Computed values

When tetragonal RaAgSF (P4/nmm) is calculated with PBEsol, the electron effective mass is 0.26 m0.
We ran r²SCAN on Dy3Si2O6Cl5 (C2/m) and found that its electron effective mass is 1.60 m0.
When Tl3Y2ScS6 (C2/m) is calculated with r2SCAN+rVV10, the electron effective mass is 0.95 m0.
We ran r2SCAN+rVV10 on RaCa2As2 (P-3m1) and found that its electron effective mass is 0.60 m0.